Computed values

VMn2CoIr2Ga2 [P-4m2] / DFT-r2SCAN / number of electrons in occupied 5d states per Ir atom: 8.1 / centroid of the occupied Ir 5d PDOS (EF = 0): -3.09 eV / number of electrons in occupied 4s states per Ga atom: 1.2 / centroid of the occupied Ga 4s PDOS (EF = 0): -7.53 eV / number of electrons in occupied 4p states per Ga atom: 2.6 / centroid of the occupied Ga 4p PDOS (EF = 0): -3.85 eV